First-principles data

At the SG4 level, Ti4TaV3C4 (R3m, rhombohedral) shows a density of states within about 0.4 eV of the Fermi level of 0.812 states/eV per atom.
At the r2SCAN meta-GGA level, a-Co65Si10B25 (at.%) (remark: a learned potential made the glass) shows a density of 7.70 g/cm³.